| crystal | system | functional | Seebeck coefficient at 600 K and an electron concentration of 10²⁰ cm⁻³ in the constant relaxation time approximation [μV K⁻¹] | transport effective mass of electrons for n = 10²⁰ cm⁻³ at 600 K [m_e] | n-type Nv*K* at 600 K and a carrier density of 10²⁰ cm⁻³ | doping-optimized n-type power factor at 600 K for a 10 fs scattering time [μW/(cm K²)] | n-type PF_max (best axis, 600 K, τ = 10 fs) [μW/(cm K²)] | peak σS² along the most favorable axis relative to σS² along the least favorable axis at equal n-type doping (600 K) |
|---|---|---|---|---|---|---|---|---|
| chalcopyrite ZnSiAs2 | temperature: 600, bands: hse06, doping: 20 | Boltzmann transport at a constant relaxation time (r2SCAN's bands fitted to HSE06's, with spin-orbit coupling) | -211 | 0.37 | 5.4 | 58.0 | 58.6 | 1.0 |